DFT results

| formula | symmetry | theory | index of refraction n at a wavelength of 589 nm accounting for electron-hole attraction |
|---|---|---|---|
| Li2H6PtO6 | P-3, No. 147 | G0W0+BSE | 1.813 |